Computed values

r²SCAN predicts that Y₄BiS₃ (I4/mmm) has a unit cell volume (16 atoms) of 383.4 Å³ and a volume per atom of 23.97 Å³.
GGA-PBEsol predicts that Rb2K2HClBr2 (P2/m) has a cell volume of 269.0 Å³ and a number of atoms in the cell of 8.
r²SCAN gives bismuth iridate pyrochlore a cell volume of 1104 Å³ and a number of formula units Z of 8.
r²SCAN+U predicts that Fe₂VSbO₆ (P1) has a unit-cell volume of 111.5 Å³ and a number of formula units Z of 1.
SevenNet-0+D3(BJ) (machine-learned potential) predicts that Ba₂CdTeO₆ (R-3) has a volume of the conventional unit cell (hexagonal axes, 30 atoms) of 448.0 Å³.
r²SCAN predicts that SrMg₂Rh (R3m) has a unit cell volume (hexagonal axes) of 311.5 Å³ and a number of atoms in the cell of 12.
MACE-MPA-0+D3(BJ) (machine-learned potential) gives KLaSn₂O₆ (P4/mmm) a volume of the unit cell of 135.7 Å³ and a number of atoms in the cell of 10.
GGA-PBEsol gives Ba₂Ni₃PdP₈ (P-4m2) a unit cell volume of 248.1 Å³ and a number of atoms in the cell of 14.
r²SCAN predicts that Mo₂Co₃Rh₃ (P-6m2) has a unit cell volume of 104.2 Å³ and a number of atoms in the cell of 8.
r²SCAN predicts that perovskite barium stannate has a volume of the conventional unit cell of 70.50 Å³ and a number of atoms in the cell of 5.
r²SCAN+rVV10 predicts that LiTaCl6 (P-31m) has a unit cell volume of 200.3 Å³ and a number of atoms in the cell of 8.
r²SCAN gives YPtSb (F-43m) a unit cell volume (Z = 4) of 285.5 Å³ and a volume per atom of 23.79 Å³.